First-principles data

compound & space group & functional & minimum cobalt–gallium bond distance d$_{min}$ [Å] & minimum samarium–gallium bond distance d$_{min}$ [Å] \\
\hline
orthorhombic SmCoGa$_2$ & Cmmm & r²SCAN & 2.40 & 3.11 \\